Compound  Symmetry  Case  Method  Relative weight of the Wigner coherence term in κ_lat at room temperature (BTE with an ML interatomic potential) [%]  Four-phonon scattering rate normalized to the total rate for heat-carrying phonons at room temperature (BTE with MLP force constants) [%]  MLIP-BTE mean free path Λ50 at 50% thermal conductivity accumulation at room temperature [nm]  κph(300 K) along a from Boltzmann transport with a machine-learned force field [W/m-K]  Lattice thermal conductivity along the b axis at room temperature from the Boltzmann transport equation with a machine-learning potential [W/m-K]  c-axis phonon thermal conductivity κph at room temperature (Boltzmann transport equation, MLFF) [W/m-K]
BaGaSiH  P3m1  temperature: 300  Boltzmann equation in PET-MAD, on a structure that the potential relaxed and DFT didn't  0.00  12.0  89.6  9.55  9.55  7.37
defect chalcopyrite ZnGa₂Te₄  -  temperature: 300, grain: 20  Boltzmann equation in PET-MAD, on a structure that the potential relaxed and DFT didn't  0.68  7.5  100.2  5.79  5.79  6.80
CaGa₂Ge₂As₂  R3̄m  temperature: 300  Boltzmann equation in PET-MAD, on a structure that the potential relaxed and DFT didn't  2.06  6.0  38.4  9.99  9.99  7.37
Cs₄BeBiAs  P2₁/m  temperature: 300  Boltzmann equation in PET-MAD, on a structure that the potential relaxed and DFT didn't  27.89  25.5  10.5  0.33  0.30  0.33
BiRh₂SbSe₂  P2₁  temperature: 300  Boltzmann equation in PET-MAD, on a structure that the potential relaxed and DFT didn't  0.77  2.9  98.0  9.10  9.90  9.50
Ag₂HgSiTe₄  Pmn2₁  temperature: 300  Boltzmann equation in PET-MAD, on a structure that the potential relaxed and DFT didn't  13.00  21.0  58.7  0.71  0.56  0.76
MgBe₃Se₄  P4̄3m  temperature: 300  Boltzmann equation in PET-MAD, on a structure that the potential relaxed and DFT didn't  0.97  7.0  103.0  30.82  30.82  30.82